{"formula": "LaSr₃Si₈", "sg": "P4̄m2, #115", "xc": "DFT-r2SCAN", "hardening of the highest Raman-active phonon for 1% linear compression [cm⁻¹]": 10.8}
{"formula": "Nb5Ge3", "sg": "I4/mcm", "xc": "DFT-r2SCAN", "hardening of the highest Raman-active phonon for 1% linear compression [cm⁻¹]": 16.2}